Computed values

According to DFT-PBE, Sn3SiO8 (P2/m) has a unit cell volume of 136.7 Å³ and a number of formula units Z of 1.
According to DFT-r2SCAN, tetragonal TcTi₅O₁₂ (No. 113) has a unit-cell volume (Z = 2) of 378.7 Å³.
According to SevenNet-l3i5 (machine-learned potential), NaCuO (I4/mmm) has a volume of the conventional unit cell of 371.9 Å³ and a number of atoms in the cell of 24.
At the r2SCAN+U level, rhombohedral LaBi₇Fe₆B₁₄O₄₂ (No. 148) shows a unit cell volume (hexagonal axes) of 2339 Å³ and a number of formula units Z of 3.
At the SevenNet-0 (machine-learned potential) level, tetragonal CdLaAsO (No. 129) shows a unit-cell volume (8 atoms) of 170.2 Å³ and a volume per atom of 21.27 Å³.
According to DFT-PBE, orthorhombic MoW (No. 40) has a unit cell volume (16 atoms) of 259.9 Å³.
According to SOGGA, Cd5ZnSe4Te2 (P3m1) has a cell volume of 346.0 Å³ and a number of atoms in the cell of 12.
At the DFT-r2SCAN level, orthorhombic PtBaSi₂ (No. 59) shows a conventional cell volume of 180.5 Å³, a number of formula units Z of 2 and a volume per atom of 22.56 Å³.
According to MACE-MPA-0 (machine-learned potential), tetragonal HfGeN₂ (No. 123) has a volume of the unit cell (4 atoms) of 47.56 Å³ and a volume per atom of 11.89 Å³.
According to DFT-r2SCAN, orthorhombic Pd₃Nb₂Se₈ (No. 55) has a unit cell volume of 609.4 Å³ and a number of formula units Z of 2.
At the MACE-MPA-0+D3(BJ) (machine-learned potential) level, rhombohedral AlGaSe₃ (No. 155) shows a unit cell volume (hexagonal axes) of 622.0 Å³ and a number of formula units Z of 6.
At the DFT-r2SCAN level, orthorhombic MnLa₂Si (No. 38) shows a volume of the unit cell (Z = 2) of 220.1 Å³.
At the LAK level, cubic Cd₃Cr (No. 221) (remark: not the ground state) shows a conventional cell volume of 86.80 Å³, a number of atoms in the cell of 4 and a volume per atom of 21.70 Å³.
At the PW91 level, In6AlGaSe8 (P-42m) shows a conventional cell volume of 452.8 Å³ and a number of formula units Z of 1.
According to r2SCAN+SOC, tetragonal GaAuPdPt (No. 99) has a unit cell volume (Z = 1) of 61.21 Å³.
According to MACE-MPA-0 (machine-learned potential), orthorhombic Pd₃Mg₅ (No. 65) has a conventional cell volume of 277.8 Å³, a number of formula units Z of 2 and a volume per atom of 17.36 Å³.